Simulation summary

tetragonal Y₂MgAu₄Zn₃ in P-4m2
functional: r²SCAN
energy of formation: -0.58 eV per atom

monoclinic Tl₂TeF in C2/m
functional: r2SCAN+rVV10
hole density of states mass: 1.0 m_e
effective density of valence states at 300 K: 2.6e+19 per cm³
distance to the next valence band: 0.25 eV

tetragonal CaScHfPt₂ in I-4m2
functional: r²SCAN
field gradient Vzz (Ca): 1.76 ×10²¹ V/m²
field gradient's asymmetry (Ca): 0.00
quadrupole coupling size (Ca): 1.74 MHz
highest NQR line (Ca): 0.373 MHz
field gradient Vzz (Sc): 3.31 ×10²¹ V/m²
field gradient's asymmetry (Sc): 0.00

monoclinic Y₂Pd₃Ag₄ in C2/m
functional: r²SCAN
volume: 18.5 Å³ per atom

Li3AlMo2O6(AsO4)2 in P-1, electrons
functional: HSE06 + SOC
Seebeck coefficient at 300 K (doping 1e+18 per cm³): -692 μV/K
Seebeck coefficient at 300 K (doping 1e+19 per cm³): -494 μV/K
Seebeck coefficient at 300 K (doping 1e+20 per cm³): -299 μV/K
Seebeck coefficient at 300 K (doping 1e+21 per cm³): -123 μV/K

orthorhombic NbNiB in Cmcm
functional: r²SCAN
percent change of axes for 1 percent of volume (a): 0.34
percent change of axes for 1 percent of volume (b): 0.34
percent change of axes for 1 percent of volume (c): 0.32

BiAlSe2 in R-3m
functional: r2SCAN+rVV10
interband ε2 (0.5 eV): 0.00
interband ε2 (0.75 eV): 0.01
interband ε2 (1 eV): 0.37
interband ε2 (1.25 eV): 1.1
interband ε2 (1.5 eV): 2.1
interband ε2 (2 eV): 6.6

tetragonal Mn₂IrGa in P4/mmm, 193Ir Mössbauer parameters
functional: r²SCAN
isomer shift against Ir metal (Ir): 0.27 mm/s

PuH2Cl6 in C2/c
functional: r2SCAN+rVV10
energy above hull: 58 meV/atom
cohesive energy: 3.22 eV/atom
density: 3.39 g/cm³
formation energy with spin-orbit coupling: -1.430 eV/atom

non-crystalline tantalum-oxygen (28.6 at.% Ta and 71.4 at.% O), N interstitial
functional: HSE06
remark: this method failed its lab check; a learned potential made the glass
standard deviation over sites of the transition level above valence band (+1/-3): 0.18 eV

monoclinic Mn₂Zn₅ in C2/c
functional: r²SCAN
states at the Fermi level per eV per atom of its element (Mn 3d): 0.67
states at the Fermi level per eV per atom of its element (Zn 3d): 0.010

tetragonal MnFeAs in P4/nmm
functional: r²SCAN
states at the Fermi level: 0.34 per eV per atom

monoclinic Ga₂Ge₂O₇ in C2/m, mobile electrons
functional: r2SCAN + SOC
Seebeck coefficient at 900 K (doping 1e+18 per cm³): -476 μV/K
Seebeck coefficient at 900 K (doping 1e+19 per cm³): -282 μV/K
Seebeck coefficient at 900 K (doping 1e+20 per cm³): -113 μV/K

CaMgRu2Ge2 in P4mm
functional: r²SCAN
resistivity times mean free path along worst axis: 128 ×10⁻¹⁶ Ω m²

hexagonal TiNbSi in P-62m
functional: r²SCAN
bulk modulus: 178 GPa

orthorhombic V₆Cr₂Mo₃In in Immm, at 12 GPa
functional: r2SCAN+SOC
calculated band gap: 0.00 eV

cubic Zr₄Fe₂N in Fd-3m
functional: r²SCAN
states at the Fermi level per eV per atom of its element (Zr 4d): 0.62
states at the Fermi level per eV per atom of its element (Fe 3d): 0.84
states at the Fermi level per eV per atom of its element (N 2p): 0.063

Mg2GeS4 in Pnma, at 600 K
functional: r²SCAN
frequency below which heat is carried in 100 nm grains (50%): 65 cm-1
frequency below which heat is carried in 100 nm grains (90%): 158 cm-1

cubic PdAl₂ in Fm-3m, +2.4% biaxial strain in the (001) plane
functional: PET-MAD-S 1.6 (machine-learned potential)
energy relative to the unstrained cell: 7.733 meV/atom
mean in-plane stress, positive in tension: 3.062 GPa

MnGa2Al6 in P-62m
functional: PBEsol+DMFT
largest lasting moment of a d shell in the paramagnet: 0.275 μB
largest instantaneous moment of a d shell: 1.845 μB
mass enhancement of the quasiparticles: 1.134

CsAsCl4 in P21, (110) surface
functional: r²SCAN
surface energy: 0.12 J/m²

C14 ZrFe2 in P63/mmc
functional: r²SCAN
bulk modulus: 134 GPa
expt.: ZrFe2 (Fd-3m): bulk modulus = 148.2 GPa

tetragonal ZrAu₂ in I4/mmm
functional: r²SCAN
nearest neighbours (Au–Au): 2.91 Å
nearest neighbours (Zr–Au): 2.93 Å

MgY3N in Pmmm
functional: HSE06
lowest optical phonon at the zone centre (negative if imaginary): 94.35 cm⁻¹

single-layer PtTe₂ contacted by Ir(111)
functional: r2SCAN+rVV10 with HSE06 band edges
remark: this method failed a lab check: a barrier's change between two contacts, against spectra
electron barrier: 1.02 eV
hole barrier: -0.369 eV

tetragonal SrEuAg₂S₂F₂ in P4mm
functional: r²SCAN
states at the Fermi level per eV per atom of its element (Ag 4d): 0.001
states at the Fermi level per eV per atom of its element (Sr 4d): 0.002
states at the Fermi level per eV per atom of its element (Eu 5d): 0.014
states at the Fermi level per eV per atom of its element (Eu 4f): 2.13
states at the Fermi level per eV per atom of its element (S 3p): 0.017
states at the Fermi level per eV per atom of its element (F 2p): 0.005

Ti3MoAl2 in P-3m1
functional: r²SCAN
remark: metallic, and in good metals electrons carry most of the heat
electronic thermal conductivity by Wiedemann Franz at 300 K: 12 W/(m K)
bulk over shear modulus: 1.93
longitudinal sound speed: 6.96 km/s
transverse sound speed: 3.85 km/s
mean sound speed: 4.29 km/s
Debye temperature: 508 K
minimum lattice thermal conductivity: 1.3 W/(m K)

monoclinic CuNbO₃ in C2/m, Cu monovacancy, site 4g at 0 0.15 0
functional: HSE06
remark: further charges may be stable
transition level above valence band (0/-1): 0.46 eV
transition level below conduction band (0/-1): 1.75 eV

Fr2CaH4 in I4/mmm
functional: r²SCAN
vibrational free energy (50 K): 76 meV/atom
vibrational free energy (100 K): 71 meV/atom
vibrational free energy (200 K): 53 meV/atom
vibrational free energy (298 K): 29 meV/atom
vibrational free energy (600 K): -79 meV/atom
vibrational free energy (1000 K): -275 meV/atom

Sc4InN3 in P63/mmc, (10-10) surface, ending in In (out of Sc2InN2) over 2 Sc (out of Sc4N2), 2 N (out of Sc2InN2), Sc2In (out of Sc2InN2), Sc2N2 (out of Sc4N2), Sc2N2 (out of Sc2InN2) and Sc2InN2
functional: r²SCAN
tensile surface stress averaged over directions: 2.8 N/m

Ba6ZnRu2O12 in C2/m
functional: r²SCAN
energy above hull: 0.0 meV/atom
cohesive energy: 5.24 eV/atom
density: 6.49 g/cm³

orthorhombic Rb₂LiCrO₄ in Fddd
functional: r2SCAN+U
field gradient Vzz (Rb): 5.78 ×10²¹ V/m²
field gradient's asymmetry (Rb): 0.58
quadrupole coupling size (Rb): 18.6 MHz
highest NQR line (Rb): 9.84 MHz
field gradient Vzz (Li): -0.066 ×10²¹ V/m²
field gradient's asymmetry (Li): 0.11